Simulation summary

When electrons in Mg2HfTiN4 in P2/m is calculated with HSE06 with spin–orbit coupling, the maximum PF/τ at 300 K with a Seebeck coefficient of at least 100 μV/K in magnitude is 9.6 ×10¹⁰ W/(m K² s).
We ran MACE-MPA-0 (machine-learned potential) on Cs2CN2 in No. 12 and found that its wavenumber of the lowest-lying optical phonon at the Brillouin zone centre (negative if imaginary) is 43.70 cm^-1.
When Pt8Fe in No. 139 is calculated with DFT (r2SCAN), the volume scaling exponent of the magnetic moment is 0.91 and the bulk modulus is 260 GPa.
We ran r2SCAN+D3(BJ) on C13H10N4O5 in No. 5 (at a pressure of 1.5 GPa) (remark: doubtful) and found that its directionally averaged hole effective mass (harmonic mean) is 2.748 mₑ.
When a vacant Ge site in ordered BeGeAs1.5P0.5 in No. 5 is calculated with r2SCAN with HSE06 band edges (remark: further charges may be stable), the (1+/0) level relative to the valence band maximum is 0.17 eV and the (1+/0) level's depth below the conduction band minimum is 1.16 eV.
We ran DFT (r2SCAN) on the (021) face of Al5Co6Si in No. 65 (terminated by half a layer of Co over Al, Co, Al and Co) and found that its electron work function is 4.31 eV.
We ran DFT (r2SCAN) on Al8Pd3La3 in No. 71 (remark: metallic, and in good metals electrons carry most of the heat) and found that its B/G is 1.63, its longitudinal sound velocity vL is 5.29 km/s, its transverse wave speed cT is 3.07 km/s, its Debye velocity is 3.41 km/s, its Debye temperature (ΘD) is 372 K and its lower limit of lattice thermal conductivity is 0.85 W/(m K).
When RbRuBrCl6 in P1 is calculated with r2SCAN+rVV10, the ΔE_hull is 55 meV per atom, the atomization energy per atom is 2.87 eV per atom and the ρ_calc is 3.10 g/cm^3.
We ran r2SCAN with HSE06 band edges on interstitial H in LaCuSe2 in P21/c and found that its (1+/0) level relative to the valence band maximum is 0.61 eV, its (1+/0) level's depth below the conduction band minimum is 1.12 eV, its (0/1-) level relative to the valence band maximum is 0.74 eV and its (0/1-) level's depth below the conduction band minimum is 0.98 eV.
We ran hybrid DFT (HSE06) on Mn3Br7Cl in P3m1 and found that its magnitude of the largest Mn magnetic moment within atomic spheres is 4.25 μ_B, its magnitude of the largest Cl magnetic moment within atomic spheres is 0.11 μ_B and its magnitude of the largest Br magnetic moment within atomic spheres is 0.10 μ_B.
When KMgPO4·6H2O in No. 31 is calculated with r2SCAN+rVV10 (remark: has imaginary modes; without LO-TO splitting), the top zone-centre optical mode is 3514 cm^-1.
We ran hybrid DFT (HSE06) on the (110) face of beta-KBH4 (terminated by 2 H over KB, from the bulk band edges) and found that its surface EA is 0.27 eV.
We ran DFT (r2SCAN) on Ga10Os3Er2 in No. 127 and found that its Er 5d partial density of states at the Fermi level per eV per Er atom is 0.15, its Os 5d partial density of states at the Fermi level per eV per Os atom is 0.40, its Ga 4s partial density of states at the Fermi level per eV per Ga atom is 0.018 and its Ga 4p partial density of states at the Fermi level per eV per Ga atom is 0.11.
We ran DFT (r2SCAN) on Al4Ag8La in No. 139 and found that its ħω_p is 4.52 eV, its Fermi-surface rms average of vF is 6.28 ×10⁵ m/s, its product of resistivity and mean free path is 16.2 ×10⁻¹⁶ Ω m², its minimum unscreened plasma frequency is 4.38 eV, its maximum Drude plasma frequency is 4.80 eV and its ρ × λ (best axis) is 14.2 ×10⁻¹⁶ Ω m².
When ThCaLi2S4 in No. 10 is calculated with DFT (r2SCAN), the ΔE_hull is 44 meV per atom, the atomization energy per atom is 4.88 eV per atom, the ρ_calc is 3.95 g/cm^3 and the formation enthalpy with spin-orbit coupling is -2.006 eV per atom.
We ran DFT (r2SCAN) on Pt5Ce in No. 191 and found that its imaginary dielectric function ε2 (interband only) at 3 eV is 14 and its imaginary dielectric function ε2 (interband only) at 5 eV is 7.8.